AlWO4 (C2/m); DFT-r2SCAN; volume of the conventional unit cell (Z = 4): 237.6 Å³
Hf4TiMo (Amm2); DFT-HSE06; volume of the unit cell: 246.7 Å³; number of atoms in the cell: 12
ScGaO3 (R32); DFT-PBEsol; unit cell volume (hexagonal axes): 318.2 Å³; number of formula units Z: 6
Ca3ZnIn4N4 (I4mm); DFT-r2SCAN; cell volume V (24 atoms): 423.5 Å³
beta-cristobalite silica (I-42d); DFT-r2SCAN; conventional cell volume (12 atoms): 178.6 Å³
NbVC (P3m1); DFT (LDA); cell volume V (Z = 1): 36.08 Å³
HfRuIrAl (F-43m); DFT (LDA); volume of the conventional unit cell (Z = 4): 235.8 Å³
Mg2TiO4 (magnesium orthotitanate) (C2/m); PBEsol+U; unit cell volume (Z = 2): 166.8 Å³
WO3 (Pm-3m); DFT-HSE06; cell volume (Z = 1): 54.12 Å³; volume per atom: 13.53 Å³
ThRhAs (P-43m); DFT-PBEsol; cell volume (12 atoms): 263.6 Å³
Hf2InC (hafnium indium carbide) (R3m); vdW-DF-cx; volume of the conventional unit cell (hexagonal axes, Z = 3): 207.6 Å³
Ta2V2W3 (R-3m); SevenNet-0 (machine-learned potential); cell volume (hexagonal axes, 21 atoms): 335.8 Å³
SrPdAu4 (P-6m2); DFT-HSE06; unit cell volume: 125.2 Å³; number of atoms in the cell: 6; volume per atom: 20.87 Å³
Ba2SrCaS4 (Cmmm); DFT (LDA); unit cell volume: 444.8 Å³; number of formula units Z: 2
Ir3Ge (I4/mcm); DFT-r2SCAN; unit cell volume (16 atoms): 228.4 Å³
YbO (ytterbium monoxide) (Fm-3m); PBE+SOC; cell volume V: 110.9 Å³; number of atoms in the cell: 8
HfZr3Si4S4 (I4mm); PET-OMat-S+D3(BJ) (machine-learned potential); volume of the unit cell: 394.8 Å³; number of atoms in the cell: 24
CaCuPtSi2 (I-4m2); optB86b-vdW; cell volume (Z = 2): 167.9 Å³
RbCeCoO4 (P21/m); r2SCAN+U; unit cell volume (14 atoms): 236.3 Å³; volume per atom: 16.88 Å³
Au5Cu (R32); DFT-PBE; volume of the conventional unit cell (hexagonal axes, Z = 3): 308.3 Å³; volume per atom: 17.13 Å³
rhombohedral lanthanum ferrite (R-3c); PET-OMat-S (machine-learned potential); volume of the unit cell (hexagonal axes): 375.2 Å³; number of formula units Z: 6
BaSb (P-62m); DFT-r2SCAN; unit cell volume: 524.9 Å³; number of atoms in the cell: 12
NaLi3Cu2Sn2 (P-4m2); DFT-r2SCAN; volume of the unit cell: 132.0 Å³; number of formula units Z: 1
NaLiTiMoO6 (R3); DFT-PBEsol; volume of the unit cell (hexagonal axes): 323.6 Å³; number of atoms in the cell: 30
Ta3Mo (P2/m); DFT-r2SCAN; unit cell volume: 69.41 Å³; number of formula units Z: 1
SrCa3N2F2 (Pmmn); DFT-HSE06; volume of the unit cell: 269.6 Å³; number of formula units Z: 2
C14H14O2 (P-1); r2SCAN+rVV10; unit-cell volume: 509.4 Å³; number of formula units Z: 2
PaTa (P4/nmm); DFT-r2SCAN; unit cell volume: 84.28 Å³; number of atoms in the cell: 4
PtRuNi2Al4 (Amm2); DFT-r2SCAN; volume of the unit cell: 204.8 Å³; number of atoms in the cell: 16
NaAgCuAuS2 (Pbcm); DFT-r2SCAN; cell volume: 946.1 Å³; number of atoms in the cell: 48
ordered PtGe0.375Si0.625 (Cm); DFT-PBEsol; volume of the conventional unit cell: 492.5 Å³; number of atoms in the cell: 32; volume per atom: 15.39 Å³
modified-fluorite ruthenium dioxide; DFT-r2SCAN; unit-cell volume (Z = 4): 113.2 Å³; volume per atom: 9.437 Å³